Computed values

crystal	symmetry	theory	result
FePd8Au2	C2/m	r²SCAN	log moment slope with log volume 0.15; hydrostatic bulk modulus 177 GPa
CuMnLaGe2	I-4m2, #119	r²SCAN	log moment slope with log volume 0.41; hydrostatic bulk modulus 90.7 GPa
MnScSb2	P4/nmm, #129	r²SCAN	log moment slope with log volume 0.42; hydrostatic bulk modulus 66.2 GPa
Y8Cu2S	C2/m	r²SCAN	log moment slope with log volume -0.34; hydrostatic bulk modulus 50.2 GPa
CoMn3As2	P-4m2, #115	r²SCAN	log moment slope with log volume 0.61; hydrostatic bulk modulus 92.5 GPa
CoFe7	I4/mmm, #139	r²SCAN	log moment slope with log volume 0.53
IrCoMn6	Cmmm, #65	r²SCAN	log moment slope with log volume 0.95
Cr4ZnCuTe8	F-43m, #216	r2SCAN+rVV10	log moment slope with log volume 0.63; hydrostatic bulk modulus 62.4 GPa
Y6ScIn	P4/mmm	r²SCAN	log moment slope with log volume 0.74; hydrostatic bulk modulus 45.8 GPa
MnBa2SbSe5	Cmc21, #36	r2SCAN+rVV10	log moment slope with log volume -0.26; hydrostatic bulk modulus 37.3 GPa
Mn4LaGe6	Cm, #8	r²SCAN	log moment slope with log volume 1.27; hydrostatic bulk modulus 60.2 GPa
NiSc6P2	P-62m, #189	r²SCAN	log moment slope with log volume 0.33; hydrostatic bulk modulus 91.4 GPa
Cu5O(PO4)3	P21/m	r²SCAN	log moment slope with log volume -0.01; hydrostatic bulk modulus 67.6 GPa
TiCeGe	I4/mmm, #139	r²SCAN	log moment slope with log volume 0.32; hydrostatic bulk modulus 73.1 GPa
CrNi9Al2	P4/mmm	r²SCAN	log moment slope with log volume 2.38; hydrostatic bulk modulus 200 GPa
SnVLa	P4/nmm, #129	r²SCAN	log moment slope with log volume 0.31; hydrostatic bulk modulus 60.1 GPa